| Compound | Symmetry | System | Theory | Remark | Result |
|---|---|---|---|---|---|
| crystalline OsW/a-ZrO2, interfacial oxygen 4.5 nm⁻² | - | - | r²SCAN with HSE06 band edges | a learned potential made the glass; doubtful | hole barrier height 3.429 eV |
| Sb2Se3 | Fdd2 | electrons | HSE06 with spin–orbit coupling | - | Seebeck coefficient (1e+18 cm⁻³ doping, 900 K) -86 μV K⁻¹; Seebeck coefficient (1e+19 cm⁻³ doping, 900 K) -274 μV K⁻¹; Seebeck coefficient (1e+20 cm⁻³ doping, 900 K) -206 μV K⁻¹; Seebeck coefficient (1e+21 cm⁻³ doping, 900 K) -88 μV K⁻¹ |
| Zn4MnTe5 | I-4 | - | r²SCAN+rVV10 | - | Bader partial charge averaged over Zn sites 0.60 e; Bader partial charge averaged over Mn sites 0.96 e; Bader partial charge averaged over Te sites -0.67 e |
| Sr2ZnN2 | I4/mmm | Eu on Sr's site | r²SCAN with HSE06 band edges | further charges may be stable | emission FWHM at room temperature for hole capture in charge state 0 0.32 eV |
| Cu2In | C2/m | - | r²SCAN | - | crystal density 8.923 g/cm³; mean nearest-neighbour distance 2.567 Å; lattice parameter a 9.900 Å; unit-cell parameter b 3.043 Å; unit cell dimension c 6.394 Å; β (conventional cell) 110.8 deg |
| KPb2PuBr8 | P2/m | - | r²SCAN+rVV10 shifted to the HSE06 gap | - | n(589 nm) at 36° from c 1.86; refractive index at 589 nm for light polarized at 37° to a 1.89; refractive index at 589 nm for light polarized along b 1.91 |
| tetragonal Sr3Cu2Sc2O5S2 | I4/mmm | - | r²SCAN | - | stiffness coefficient c11 182 GPa; stiffness coefficient c12 104 GPa; stiffness coefficient c13 63.6 GPa; stiffness coefficient c33 117 GPa; stiffness coefficient c44 51.6 GPa; stiffness coefficient c66 69.8 GPa |
| tetragonal HoNi10Si2 | P4/nmm | - | r²SCAN | - | volume-normalized absorption cross section of a small nanosphere in water (400–700 nm) 15 μm²/μm³; volume-normalized absorption cross section of a small nanosphere in water (700–1350 nm) 4.4 μm²/μm³ |
| glassy Ti0.39Ga0.31Nb0.2Al0.1O1.895 | - | - | r²SCAN with HSE06's shift | a learned potential made the glass | calculated band gap energy by the Tauc method 4.115 eV; optical constant n at 633 nm 2.173 |
| R-3m Bi(0001) on Fm-3m CdF2(111) | - | - | r²SCAN+rVV10 | this method failed a lab check: work of separation | ideal work of separation (W_sep) 0.415 J/m^2 |
| tetragonal Pd7InAs2 | I4/mmm | - | r²SCAN | - | palladium 4d occupation number per atom 9.2; centre of gravity of the occupied Pd 4d states with respect to the Fermi energy -3.19 eV; indium 5s occupation number per atom 1.2; centre of gravity of the occupied In 5s states with respect to the Fermi energy -6.16 eV; indium 5p occupation number per atom 2.0; centre of gravity of the occupied In 5p states with respect to the Fermi energy -3.73 eV |
| α-quartz GeO2 | P3121 | Al on Ge's site next to P on Ge's site | HSE | - | binding energy (Al_Ge^{0} + P_Ge^{+1} ⇌ (Al_Ge–P_Ge)^{+1}, > 0 is attractive) 0.43 eV; binding energy (Al_Ge^{-1} + P_Ge^{+1} ⇌ (Al_Ge–P_Ge)^{0}, > 0 is attractive) 1.05 eV |
| TaNbMoAu | F-43m | - | r²SCAN | - | crystal density 13.65 g/cm³; mean nearest-neighbour distance 2.818 Å; lattice parameter a 6.509 Å; avg. NN distance at the Au site (8 neighbors) 2.818 Å |
| tetragonal Ca4Sb2Te | I-42d | hole transport | HSE06 with spin–orbit coupling | - | peak τ-scaled power factor σS²/τ at room temperature under the constraint abs(S) ≥ 100 μV K⁻¹ 3.3 ×10¹⁰ W/(m K² s) |
| (H5O2)(BF4) | P21/c | - | r²SCAN+rVV10 | - | effective mass of electrons 0.60 m_e |
| CdI2-type ZrTe2 | - | ε_[11-20] = +2%, uniaxial | LDA | - | min. optical phonon freq. at Γ (imag. as negative) 103.7 cm^-1 |